NaSO$_2$ [P2/c, no. 13] by HSE06 => electronic permittivity 2.77, refractive index 1.67, birefringence 0.316, reflectance below the gap 0.062, electronic polarisability 5.25 Å³ per formula unit
Sr$_4$GeS$_5$ [I4, no. 79] by HSE06 => electronic permittivity 5.04, refractive index 2.25, birefringence 0.088, reflectance below the gap 0.147, electronic polarisability 36.0 Å³ per formula unit
barium divanadate (Ba$_2$V$_2$O$_7$) [P$\bar{1}$, no. 2] by r²SCAN => electronic permittivity 3.67, ionic permittivity 10.7, refractive index 1.92, birefringence 0.138, reflectance below the gap 0.099, electronic polarisability 19.9 Å³ per formula unit
SrHf(PO4)2 [C2/c] by r²SCAN => electronic permittivity 2.83, ionic permittivity 6.24, refractive index 1.68, birefringence 0.033, reflectance below the gap 0.065, electronic polarisability 15.1 Å³ per formula unit
K2NaAlAs2 [Ibam] by HSE06 => electronic permittivity 5.68, refractive index 2.38, birefringence 0.297, reflectance below the gap 0.167, electronic polarisability 23.2 Å³ per formula unit
Ca$_2$(O$_2$)F$_2$ [C2/m, no. 12] by HSE06 => electronic permittivity 2.47, refractive index 1.57, birefringence 0.081, reflectance below the gap 0.049, electronic polarisability 6.14 Å³ per formula unit
ScRuSbO$_6$ [P4$_2$nm, no. 102] by r2SCAN and HSE06 => electronic permittivity 5.19, ionic permittivity 12.6, refractive index 2.28, birefringence 0.167, reflectance below the gap 0.152, electronic polarisability 14.3 Å³ per formula unit
Ag$_2$GaBO$_4$ [I$\bar{4}$, no. 82] by r²SCAN => electronic permittivity 4.51, ionic permittivity 6.57, refractive index 2.12, birefringence 0.035, reflectance below the gap 0.129, electronic polarisability 11.6 Å³ per formula unit
YAg$_3$F$_6$ [R$\bar{3}$c, no. 167] by HSE06 => electronic permittivity 2.61, refractive index 1.62, birefringence 0.029, reflectance below the gap 0.056, electronic polarisability 13.5 Å³ per formula unit
Ba2Ca2Bi2Se [I4/mmm] by r2SCAN and r2SCAN+rVV10 => electronic permittivity 9.77, ionic permittivity 22.7, refractive index 3.13, birefringence 0.205, reflectance below the gap 0.265, electronic polarisability 47.0 Å³ per formula unit
melilite-type Eu$_2$MgSi$_2$O$_7$ by HSE06 => electronic permittivity 2.91, refractive index 1.70, birefringence 0.022, reflectance below the gap 0.068, electronic polarisability 15.3 Å³ per formula unit
β-pearl ash [C2/c, no. 15] by r²SCAN => electronic permittivity 2.29, ionic permittivity 4.41, refractive index 1.51, birefringence 0.123, reflectance below the gap 0.042, electronic polarisability 6.68 Å³ per formula unit [measured: K2CO3 (monoclinic): refractive index = 1.426 (at 589 nm, lower of two listed indices)]
Gd$_7$LuO$_{12}$ [I2$_1$2$_1$2$_1$, no. 24] by HSE06 => electronic permittivity 3.73, refractive index 1.93, birefringence 0.001, reflectance below the gap 0.101, electronic polarisability 35.3 Å³ per formula unit
Rb4Mg3H10 [Cmce] by r²SCAN => electronic permittivity 2.96, ionic permittivity 5.31, refractive index 1.72, birefringence 0.016, reflectance below the gap 0.070, electronic polarisability 26.7 Å³ per formula unit
YScCF$_2$ [P3m1, no. 156] by r²SCAN => electronic permittivity 6.43, ionic permittivity 20.7, refractive index 2.54, birefringence 0.735, reflectance below the gap 0.189, electronic polarisability 10.2 Å³ per formula unit
Cs$_3$MgH$_5$ [I4/mcm, no. 140] by r²SCAN => electronic permittivity 2.91, ionic permittivity 5.75, refractive index 1.70, birefringence 0.008, reflectance below the gap 0.068, electronic polarisability 20.5 Å³ per formula unit